[r2SCAN shifted to the HSE06 gap] monoclinic LiCu3Ru2O6 [C2/m, monoclinic]: n∞ = 3.22, optical dielectric constant = 10.3, RI at 589 nm = 3.69, Δn (long-wavelength limit) = 0.146, 589 nm birefringence = 0.991, energy at which direct absorption first reaches 1 per micrometre = 1.60 eV
[r2SCAN with spin–orbit coupling] hexagonal LaFeCo3B [P6/mmm, hexagonal]: spin-only saturation magnetization μ₀M_s = 0.72 T